Simulation summary

Formula & Space group & Functional & Result \\
\hline
Be$_2$ZnCd$_3$SSe$_5$ & No. 156 & RPBE & unit cell volume 297.3 Å³; number of formula units Z 1 \\
RbAuGe2Cl6 & Pa-3 & DFT (r2SCAN) & conventional cell volume (40 atoms) 1202 Å³ \\